When SrRh2Zn2 in I4/mmm is calculated with r2SCAN meta-GGA, the mean atomic volume is 18.9 Å³ per atom.

When C2O2N2Br2 in P212121 is calculated with HSE06 hybrid DFT, the theoretical E_gap is 4.13 eV.

We ran r2SCAN+rVV10 on CsTlY2S4 in P-6m2 (temperature: 600 K) and found that its κL along a in a single 100 nm grain is 1.4 W m⁻¹ K⁻¹, its grain-interior phonon thermal conductivity parallel to b at 100 nm grain size is 1.4 W m⁻¹ K⁻¹ and its grain-interior phonon thermal conductivity parallel to c at 100 nm grain size is 0.42 W m⁻¹ K⁻¹.

When PbMgMn2F8 in Cmmm is calculated with HSE06 hybrid DFT, the theoretical E_gap is 5.08 eV.